Computed values

SrO₃ in Aea2 was studied in DFT (PBEsol), where its volume of the unit cell equals 225.6 Å³ and its number of formula units Z equals 4.